orthorhombic In<sub>2</sub>AsP [#74] was studied in GFN1-xTB (tight binding), where its configurational energy (P4/nmm ordering taken as zero) equals -18.87 meV atom⁻¹.